| Formula | Symmetry | System | Theory | Remark | Result |
|---|---|---|---|---|---|
| orthorhombic Pd₆Au₅Sn | #71 | - | DFT (r2SCAN) | - | formation energy -0.24 eV per atom |
| Cu2MnAlSe4 | I-42m | - | DFT (r2SCAN) | - | states at the Fermi level per eV per atom of its element (Cu 3d) 0.58; states at the Fermi level per eV per atom of its element (Mn 3d) 0.21; states at the Fermi level per eV per atom of its element (Al 3p) 0.035; states at the Fermi level per eV per atom of its element (Se 4p) 0.44 |
| ZnRuGa | Pmmm | - | SevenNet-l3i5 (machine-learned potential) | without LO-TO splitting | highest zone-center phonon frequency 283 cm⁻¹ |
| monoclinic Na₂Cr₂US₆ | #12 | - | r2SCAN shifted to the HSE06 gap | - | calculated onset above band gap 0.09 eV; onset of direct absorption at 10 per μm 2.80 eV; direct absorption at 589 nm 2.6 per μm; efficiency of an ideal solar cell 0.5 μm thick by direct absorption 23.6 % |
| chalcopyrite ZnSiAs2 | I-42d | - | HSE06 with spin-orbit coupling where it matters, at 300 K | - | density-of-states mass of the electrons in HSE06 0.56 mₑ |
| monoclinic SrCaCrNbO₆ | #7 | - | r2SCAN+U | - | Neel temperature 16 K; mean field temperature 33 K; Curie Weiss temperature -102 K; magnon bandwidth 7.8 meV; fastest magnon speed 4.3 km/s; slowest magnon speed 2.8 km/s |
| tetragonal Sc₂ON | #123 | - | DFT (r2SCAN) | - | density 4.48 g/cm³; cohesive energy 6.65 eV/atom; states at Fermi level 0.254 per eV per atom |
| monoclinic Li₂Pb₂CuB₄O₁₀ | #15 | - | r2SCAN+U | - | sizes of spin moments (with spin-orbit coupling, Cu) 0.71 μB; net spin moment (with spin-orbit coupling) 1.00 μB per formula unit |
| La2CuZn5 | Cmcm | - | DFT (r2SCAN) | - | reflectance (450 nm) 57 %; reflectance (550 nm) 59 %; reflectance (633 nm) 60 %; reflectance (650 nm) 61 % |
| orthorhombic LaTaO₄ | #61 | - | DFT (r2SCAN) | - | energy above hull 19 meV/atom; cohesive energy 7.38 eV/atom; density 7.67 g/cm³; formation energy with spin-orbit coupling -3.500 eV/atom; cohesive energy with spin-orbit coupling 7.29 eV/atom |
| cubic Cs₂TlLuF₆ | #225 | - | hybrid DFT (HSE06) | - | calculated band gap 6.02 eV |
| trigonal HgO | #154 | - | r2SCAN+rVV10 | - | bulk over shear modulus 2.81; longitudinal sound speed 2.47 km/s; transverse sound speed 1.21 km/s; mean sound speed 1.36 km/s; Debye temperature 161 K; minimum lattice thermal conductivity 0.43 W/(m K) |
| monoclinic Mg₂RuInGa₂ | #12 | - | HISS | - | transverse speed of sound in a polycrystal 2.977 km/s; elastic Debye temperature 376.9 K |
| tetragonal AlPdAu₆ | #139 | - | EAM (force field) | - | lowest optical phonon at the zone centre (negative if imaginary) 56.05 cm⁻¹ |
| monoclinic Cu₂MnSnSe₂S₂ | #5 | - | hybrid DFT (HSE06) | - | electronic permittivity 7.52; refractive index 2.74; birefringence 0.115; reflectance below the gap 0.217; electronic polarisability 28.7 Å³ per formula unit |
| orthorhombic La₃BO₃N₂ | #62 | V_La, Wyckoff 4c, x = 0.13, y = 0.25, z = 0.73, in the chemical potential limit that most favors the defect | r2SCAN with HSE06 band edges | - | formation energy with Fermi level at valence band top (charge +3) 3.55 eV; formation energy with Fermi level at valence band top (charge +2) 4.87 eV; formation energy with Fermi level at valence band top (charge +1) 6.15 eV; formation energy with Fermi level at valence band top (charge -1) 7.63 eV; formation energy with Fermi level at valence band top (charge -2) 8.18 eV; formation energy with Fermi level at valence band top (charge -3) 9.27 eV |